Simulation summary

PuLi2Rb2O6 (space group R-3m, #166) by r²SCAN -> unit cell volume (hexagonal axes, 33 atoms) 519.4 Å³
Pd9Hf2Sb (space group P4/mmm, #123) by r²SCAN -> cell volume 191.3 Å³, number of formula units Z 1
GeCO4 (space group C2) by PET-MAD-S 1.6 (machine-learned potential) -> cell volume (Z = 4) 328.1 Å³
ZnMg2O3 (space group Immm, #71) by HSE -> volume of the unit cell 113.3 Å³, number of atoms in the cell 12
Zr4BN (space group Cmmm) by r²SCAN -> cell volume (12 atoms) 209.2 Å³, volume per atom 17.43 Å³
Co2SrH6 (space group P4/mmm, #123) by r²SCAN -> cell volume 82.08 Å³, number of atoms in the cell 9
lithium metatantalate (LiTaO3) (space group P4/mbm, #127) by PET-OMAD-S (machine-learned potential) -> unit-cell volume 112.9 Å³, number of atoms in the cell 10, volume per atom 11.29 Å³
Ag3SbS2Te2 (space group C2, #5) by r²SCAN -> cell volume 450.8 Å³, number of atoms in the cell 16